V5Mg (Cmmm) | DFT-PBEsol | lowest optical phonon at the zone centre (negative if imaginary): 123.9 cm⁻¹
SrZn4 (I4/mmm) | DFT-HSE06 | lowest optical phonon at the zone centre (negative if imaginary): 74.77 cm⁻¹
Ti4NiAg (P4/mmm), on the lattice of Ti4NiCu | EAM (force field) (remark: doubtful: it relaxed to a cell whose proportions differ from the given one's by over 8%) | lowest optical phonon at the zone centre (negative if imaginary): 114.8 cm⁻¹
Cd2GeSiBi4 (I-4) | DFT-r2SCAN (remark: metallic, and in good metals electrons carry most of the heat; the lattice part leaves out scattering by electrons, so may be too high) | lowest optical phonon at the zone centre (negative if imaginary): 16.03 cm⁻¹ | mean lattice thermal conductivity at 300 K: 1.562 W/(m K) | lattice thermal conductivity across the c axis at 300 K: 1.693 W/(m K) | lattice thermal conductivity along the c axis at 300 K: 1.300 W/(m K) | mean lattice thermal conductivity at 300 K with a single isotope of each element: 1.576 W/(m K)
Cd5S2Se3 (R-3m) | DFT-r2SCAN | lowest optical phonon at the zone centre (negative if imaginary): 30.52 cm⁻¹
cubic BaFeO3 (Pm-3m), at 3 GPa | DFT-PBEsol | lowest optical phonon at the zone centre (negative if imaginary): 180.6 cm⁻¹
orthorhombic nickel monogermanide (Pnma), under biaxial strain of -3% in the (001) plane, other dimensions fixed | DFT-r2SCAN | lowest optical phonon at the zone centre (negative if imaginary): 113.2 cm⁻¹
Sr2CuAgP2 (P-6m2) | DFT-PBEsol | lowest optical phonon at the zone centre (negative if imaginary): 86.79 cm⁻¹
Y3PdMg2 (P4/mmm) | PET-OMat-S (machine-learned potential) | lowest optical phonon at the zone centre (negative if imaginary): 64.27 cm⁻¹
strontium titanium oxide (P2_1/m) | DFT-PBEsol | lowest optical phonon at the zone centre (negative if imaginary): 60.89 cm⁻¹
MgTl2Te4 (R-3m) | r2SCAN+D3(BJ) | lowest optical phonon at the zone centre (negative if imaginary): 17.03 cm⁻¹
ZrVSn (I4/mmm) | PET-OMat-S (machine-learned potential) | lowest optical phonon at the zone centre (negative if imaginary): 89.34 cm⁻¹